Ta3Ti2 (space group C2/m, no. 12) by OFR2 -> conventional cell volume (Z = 2) 174.2 Å³, volume per atom 17.42 Å³
HfCoTlF7 (space group Cmcm, no. 63) by PBE+U -> conventional cell volume (40 atoms) 596.0 Å³
Al2Sn (space group P-3m1, no. 164) by DFT (PBE) -> unit cell volume 62.77 Å³, number of formula units Z 1, volume per atom 20.92 Å³
cubic BaCl2 (space group Fm-3m, no. 225) by DFT (PBEsol) -> volume of the unit cell 380.2 Å³, number of formula units Z 4
NbScO4 (space group I4_1md, no. 109) by HSE06 hybrid DFT -> conventional cell volume 283.2 Å³, number of atoms in the cell 24
ZnCu2Mg (space group P4/mmm, no. 123) by r2SCAN meta-GGA -> unit cell volume 54.43 Å³, number of formula units Z 1, volume per atom 13.61 Å³
rock-salt GaN by DFT (PBEsol) -> cell volume 75.29 Å³, number of formula units Z 4
scheelite WSrO4 by HSE06 hybrid DFT -> volume of the conventional unit cell (Z = 4) 355.4 Å³
Re2MgN4 (space group Pnnm, no. 58) by r2SCAN meta-GGA -> volume of the unit cell 149.4 Å³, number of formula units Z 2
NiCoZrSi2 (space group I-4m2, no. 119) by OFR2 -> volume of the unit cell (10 atoms) 133.6 Å³
MgCd2S3 (space group P3m1) by DFT (PBEsol) -> volume of the conventional unit cell (Z = 1) 144.2 Å³, volume per atom 24.03 Å³
RhRuBa2Si2 (space group P-4m2, no. 115) by HSE06 hybrid DFT (remark: doubtful: it relaxed to a cell whose proportions differ from the given one's by over 8%) -> volume of the conventional unit cell (Z = 1) 171.4 Å³
BiCu2Tl (space group Pmmn, no. 59) by DFT (PBEsol) -> conventional cell volume 160.3 Å³, number of formula units Z 2
In5Sn2Bi (space group Pbam) by r2SCAN meta-GGA -> cell volume 464.6 Å³, number of formula units Z 2, volume per atom 29.04 Å³
Ni2LuYSb2 (space group P-4m2, no. 115) by DFT-LDA -> conventional cell volume 116.5 Å³, number of atoms in the cell 6
B8 MgTe by r2SCAN+rVV10 -> conventional cell volume 109.2 Å³, number of atoms in the cell 4
HfRaTe3 (space group Cmcm, no. 63) by r2SCAN+rVV10 -> unit cell volume 689.4 Å³, number of atoms in the cell 20
Sn7Ge (space group P-43m, no. 215) by DFT (PBEsol) -> volume of the conventional unit cell (8 atoms) 267.7 Å³
monoclinic NaN3 by MACE-MPA-0 (machine-learned potential) (remark: doubtful) -> conventional cell volume (8 atoms) 128.2 Å³
Sc2Sr3O5I2 (space group Cmcm, no. 63) by r2SCAN meta-GGA -> volume of the conventional unit cell 973.9 Å³, number of atoms in the cell 48, volume per atom 20.29 Å³
ScLaSi2O4N2 (space group C2/c, no. 15) by HSE06 hybrid DFT -> unit cell volume 480.8 Å³, number of atoms in the cell 40
OsSbAs (space group Pmn2_1, no. 31) by r2SCAN meta-GGA -> unit cell volume (Z = 2) 115.9 Å³
CuGeAsTe (space group R3m) by DFT-LDA -> cell volume V (hexagonal axes) 284.7 Å³, number of formula units Z 3
Rh5Te8 (space group P-3m1, no. 164) by r2SCAN+rVV10 -> volume of the unit cell (13 atoms) 300.2 Å³
Sc3La2P4As (space group Imm2, no. 44) by r2SCAN+D3(BJ)-ATM -> conventional cell volume (Z = 2) 453.1 Å³
Pt4EuB (space group P6/mmm, no. 191) by r2SCAN meta-GGA -> conventional cell volume (12 atoms) 197.9 Å³
AlW2 (space group P4_2/mnm, no. 136) by EAM (force field) -> conventional cell volume (Z = 10) 494.3 Å³
α-Cu2BaS2 by SevenNet-l3i5+D3(BJ) (machine-learned potential) -> conventional cell volume 372.7 Å³, number of formula units Z 4
Nb3ZrC4 (space group I4/mmm, no. 139) by r2SCAN meta-GGA -> unit-cell volume 186.4 Å³, number of formula units Z 2
W4Ti (space group I4/m, no. 87) by DFT (PBEsol) -> cell volume (10 atoms) 155.7 Å³
Sn2KCsO3 (space group C2, no. 5) by MACE-MPA-0 (machine-learned potential) -> unit cell volume (28 atoms) 731.0 Å³
1T-PtS2 by HSE06+D3(BJ) -> volume of the conventional unit cell 50.74 Å³, number of atoms in the cell 3